DFT results

crystal & symmetry & theory & L* & CIELAB a* & b* & colour coordinate C* (CIELAB) \\
\hline
Ta12Sn3As & Pmmm & r2SCAN meta-GGA & 79 & 0.00 & 2 & 3 \\
TiWP$_2$ & No. 164 & r2SCAN meta-GGA & 78 & 1 & 5 & 6 \\
La$_2$NiPt$_3$Al$_4$ & No. 115 & r2SCAN meta-GGA & 79 & 0.00 & 8 & 8 \\
EuCo$_2$Al$_9$ & No. 191 & r2SCAN meta-GGA & 81 & -2 & 3 & 3 \\
BaAu5In2 & Immm & r2SCAN meta-GGA & 86 & -3 & 2 & 3 \\
TiTa$_6$Ru$_5$ & No. 65 & r2SCAN meta-GGA & 80 & 2 & 1 & 2 \\
Ti$_2$ZnIn & No. 123 & r2SCAN meta-GGA & 76 & 0.00 & 0.00 & 1 \\
Sr$_2$MgAg$_3$Al$_4$ & No. 115 & r2SCAN meta-GGA & 86 & -4 & 22 & 22 \\
BaPdInGa & R3m & r2SCAN meta-GGA & 77 & 3 & 29 & 30 \\
MgAu2Zn5 & Immm & r2SCAN meta-GGA & 90 & 1 & 2 & 2 \\
Sr$_2$Pd$_3$AsP$_2$ & No. 71 & r2SCAN meta-GGA & 67 & 4 & -1 & 4 \\
C14 Laves phase DyRe$_2$ & - & r2SCAN meta-GGA & 82 & 1 & 5 & 5 \\
Au$_3$In$_2$ & No. 164 & r2SCAN meta-GGA & 87 & 3 & -2 & 3 \\
Ca$_2$TiPt$_3$Ge$_4$ & No. 115 & r2SCAN meta-GGA & 80 & -3 & 9 & 10 \\
La$_2$Mg$_5$Zn$_{12}$ & No. 166 & r2SCAN meta-GGA & 87 & -2 & 5 & 5 \\
ordered SrGe$_{1.5}$Si$_{0.5}$ & No. 69 & r2SCAN meta-GGA & 71 & 4 & -1 & 4 \\